Computed values

formula, symmetry, functional, result
Ga3PdBa2, Pmm2, r2SCAN, ΔE_hull 53 meV atom⁻¹; cohesive energy (E_coh) 3.37 eV atom⁻¹; total DOS at the Fermi energy 0.34 per eV per atom; γ_bare 4.74 mJ/(mol K²); theoretical density 5.83 g/cm^3
AlTi2Hf, P4/mmm, r2SCAN, ΔE_hull 35 meV atom⁻¹; cohesive energy (E_coh) 5.08 eV atom⁻¹; total DOS at the Fermi energy 0.84 per eV per atom; γ_bare 7.96 mJ/(mol K²); theoretical density 6.98 g/cm^3; SOC-corrected formation energy -0.250 eV atom⁻¹
InPdTi, P6_3/mmc, r2SCAN, ΔE_hull 10 meV atom⁻¹; cohesive energy (E_coh) 4.23 eV atom⁻¹; total DOS at the Fermi energy 0.61 per eV per atom; γ_bare 4.29 mJ/(mol K²); theoretical density 8.57 g/cm^3
Zn4Ag2Pd, P2/m, r2SCAN, ΔE_hull 99 meV atom⁻¹; cohesive energy (E_coh) 2.38 eV atom⁻¹; total DOS at the Fermi energy 0.30 per eV per atom; γ_bare 4.90 mJ/(mol K²); theoretical density 9.03 g/cm^3
Bi4PdRh3Ba2, P-4m2, r²SCAN+rVV10, ΔE_hull 21 meV atom⁻¹; cohesive energy (E_coh) 4.22 eV atom⁻¹; total DOS at the Fermi energy 0.63 per eV per atom; γ_bare 14.9 mJ/(mol K²); theoretical density 10.14 g/cm^3; SOC-corrected formation energy -0.517 eV atom⁻¹
Ni3PtGe4, Pm, r2SCAN, ΔE_hull 7 meV atom⁻¹; cohesive energy (E_coh) 4.71 eV atom⁻¹; total DOS at the Fermi energy 0.32 per eV per atom; γ_bare 6.00 mJ/(mol K²); theoretical density 9.73 g/cm^3; SOC-corrected formation energy -0.307 eV atom⁻¹
AuPdLa2Ge2, P-6m2, r2SCAN, ΔE_hull 7 meV atom⁻¹; cohesive energy (E_coh) 4.85 eV atom⁻¹; total DOS at the Fermi energy 0.34 per eV per atom; γ_bare 4.80 mJ/(mol K²); theoretical density 8.49 g/cm^3; SOC-corrected formation energy -1.002 eV atom⁻¹
W3Ti3B4, Amm2, r2SCAN, ΔE_hull 48 meV atom⁻¹; cohesive energy (E_coh) 6.93 eV atom⁻¹; total DOS at the Fermi energy 0.31 per eV per atom; γ_bare 7.3 mJ/(mol K²); theoretical density 10.85 g/cm^3; SOC-corrected formation energy -0.644 eV atom⁻¹
Ga6InCa, Pmm2, r2SCAN, ΔE_hull 90 meV atom⁻¹; cohesive energy (E_coh) 2.86 eV atom⁻¹; total DOS at the Fermi energy 0.29 per eV per atom; γ_bare 5.44 mJ/(mol K²); theoretical density 5.78 g/cm^3
Au4PdY5, P4/mmm, r2SCAN, ΔE_hull 45 meV atom⁻¹; cohesive energy (E_coh) 4.75 eV atom⁻¹; total DOS at the Fermi energy 0.55 per eV per atom; γ_bare 13.0 mJ/(mol K²); theoretical density 9.78 g/cm^3; SOC-corrected formation energy -0.929 eV atom⁻¹
Rh2RuCo, Pmmm, r2SCAN, ΔE_hull 92 meV atom⁻¹; cohesive energy (E_coh) 5.40 eV atom⁻¹; total DOS at the Fermi energy 1.01 per eV per atom; γ_bare 9.56 mJ/(mol K²); theoretical density 11.62 g/cm^3
Sc2CoCuC, P4/mmm, r2SCAN, ΔE_hull 55 meV atom⁻¹; cohesive energy (E_coh) 5.23 eV atom⁻¹; total DOS at the Fermi energy 0.30 per eV per atom; γ_bare 3.55 mJ/(mol K²); theoretical density 5.09 g/cm^3
GaRa3O5, I4/mcm, r2SCAN, ΔE_hull 47 meV atom⁻¹; cohesive energy (E_coh) 4.78 eV atom⁻¹; total DOS at the Fermi energy 0.61 per eV per atom; γ_bare 12.87 mJ/(mol K²); theoretical density 8.22 g/cm^3; SOC-corrected formation energy -2.401 eV atom⁻¹
Hf2IrAu, P4/mmm, r2SCAN, ΔE_hull 115 meV atom⁻¹; cohesive energy (E_coh) 6.52 eV atom⁻¹; total DOS at the Fermi energy 0.70 per eV per atom; γ_bare 6.56 mJ/(mol K²); theoretical density 16.85 g/cm^3; SOC-corrected formation energy -0.720 eV atom⁻¹
Pd7Y3Si4, C2/m, r2SCAN, ΔE_hull 21 meV atom⁻¹; cohesive energy (E_coh) 5.22 eV atom⁻¹; total DOS at the Fermi energy 0.42 per eV per atom; γ_bare 13.7 mJ/(mol K²); theoretical density 7.84 g/cm^3
SnIn3Mg4Ba2, P-4m2, r2SCAN, ΔE_hull 65 meV atom⁻¹; cohesive energy (E_coh) 2.54 eV atom⁻¹; total DOS at the Fermi energy 0.53 per eV per atom; γ_bare 12.4 mJ/(mol K²); theoretical density 4.66 g/cm^3; SOC-corrected formation energy -0.407 eV atom⁻¹
La5PdBi2, Pnma, r²SCAN+rVV10, ΔE_hull 18 meV atom⁻¹; cohesive energy (E_coh) 4.72 eV atom⁻¹; total DOS at the Fermi energy 0.84 per eV per atom; γ_bare 15.76 mJ/(mol K²); theoretical density 7.84 g/cm^3; SOC-corrected formation energy -0.872 eV atom⁻¹
FeNb4P, P4/mcc, r2SCAN, ΔE_hull 131 meV atom⁻¹; cohesive energy (E_coh) 5.99 eV atom⁻¹; total DOS at the Fermi energy 0.80 per eV per atom; γ_bare 11.28 mJ/(mol K²); theoretical density 8.02 g/cm^3
ZrAs2, Pnma, r2SCAN, ΔE_hull 0.0 meV atom⁻¹; cohesive energy (E_coh) 4.77 eV atom⁻¹; total DOS at the Fermi energy 0.12 per eV per atom; γ_bare 0.84 mJ/(mol K²); theoretical density 6.95 g/cm^3
PtRu4V5, P4/mmm, r2SCAN, ΔE_hull 77 meV atom⁻¹; cohesive energy (E_coh) 5.74 eV atom⁻¹; total DOS at the Fermi energy 0.86 per eV per atom; γ_bare 20.2 mJ/(mol K²); theoretical density 10.28 g/cm^3; SOC-corrected formation energy -0.318 eV atom⁻¹
RuNi3Ti4, P4/mmm, r2SCAN, ΔE_hull 68 meV atom⁻¹; cohesive energy (E_coh) 5.32 eV atom⁻¹; total DOS at the Fermi energy 0.78 per eV per atom; γ_bare 14.72 mJ/(mol K²); theoretical density 7.11 g/cm^3
RuCoSc2, P4/mmm, r2SCAN, ΔE_hull 14 meV atom⁻¹; cohesive energy (E_coh) 5.21 eV atom⁻¹; total DOS at the Fermi energy 0.51 per eV per atom; γ_bare 4.84 mJ/(mol K²); theoretical density 6.49 g/cm^3
LaPd2Au3, Imm2, r2SCAN, ΔE_hull 0.0 meV atom⁻¹; cohesive energy (E_coh) 4.43 eV atom⁻¹; total DOS at the Fermi energy 0.17 per eV per atom; γ_bare 2.34 mJ/(mol K²); theoretical density 13.5 g/cm^3; SOC-corrected formation energy -0.694 eV atom⁻¹
YbGdLiS3, C2/m, r2SCAN, ΔE_hull 41 meV atom⁻¹; cohesive energy (E_coh) 4.91 eV atom⁻¹; total DOS at the Fermi energy 0.39 per eV per atom; γ_bare 5.52 mJ/(mol K²); theoretical density 5.73 g/cm^3; SOC-corrected formation energy -2.157 eV atom⁻¹
Sn3GaBa4, Pmm2, r2SCAN, ΔE_hull 32 meV atom⁻¹; cohesive energy (E_coh) 3.35 eV atom⁻¹; total DOS at the Fermi energy 0.39 per eV per atom; γ_bare 7.36 mJ/(mol K²); theoretical density 5.18 g/cm^3; SOC-corrected formation energy -0.756 eV atom⁻¹
Ga2CrHf, Pnma, r2SCAN, ΔE_hull 24 meV atom⁻¹; cohesive energy (E_coh) 4.24 eV atom⁻¹; total DOS at the Fermi energy 0.45 per eV per atom; γ_bare 4.24 mJ/(mol K²); theoretical density 9.38 g/cm^3; SOC-corrected formation energy -0.360 eV atom⁻¹
HfFe4B4, P42/nmc, r2SCAN, ΔE_hull 230 meV atom⁻¹; cohesive energy (E_coh) 5.82 eV atom⁻¹; total DOS at the Fermi energy 0.29 per eV per atom; γ_bare 6.21 mJ/(mol K²); theoretical density 8.90 g/cm^3; SOC-corrected formation energy -0.288 eV atom⁻¹
Ga2Zn3Ni4, C2/m, r2SCAN, ΔE_hull 44 meV atom⁻¹; cohesive energy (E_coh) 3.47 eV atom⁻¹; total DOS at the Fermi energy 0.35 per eV per atom; γ_bare 7.47 mJ/(mol K²); theoretical density 8.77 g/cm^3
Au5Pd5Ca2, Pmmm, r2SCAN, ΔE_hull 0.0 meV atom⁻¹; cohesive energy (E_coh) 3.98 eV atom⁻¹; total DOS at the Fermi energy 0.34 per eV per atom; γ_bare 9.6 mJ/(mol K²); theoretical density 11.49 g/cm^3; SOC-corrected formation energy -0.499 eV atom⁻¹
BiSnSr4O, Cmcm, r²SCAN+rVV10, ΔE_hull 97 meV atom⁻¹; cohesive energy (E_coh) 3.89 eV atom⁻¹; total DOS at the Fermi energy 0.52 per eV per atom; γ_bare 8.54 mJ/(mol K²); theoretical density 5.29 g/cm^3; SOC-corrected formation energy -1.512 eV atom⁻¹
Y6Si2SbSe3, C2/m, r²SCAN+rVV10, ΔE_hull 30 meV atom⁻¹; cohesive energy (E_coh) 5.50 eV atom⁻¹; total DOS at the Fermi energy 0.18 per eV per atom; γ_bare 5.2 mJ/(mol K²); theoretical density 5.17 g/cm^3; SOC-corrected formation energy -1.612 eV atom⁻¹
FeMnAs, P-62m, r2SCAN, ΔE_hull 91 meV atom⁻¹; cohesive energy (E_coh) 3.79 eV atom⁻¹; total DOS at the Fermi energy 0.40 per eV per atom; γ_bare 2.79 mJ/(mol K²); theoretical density 7.26 g/cm^3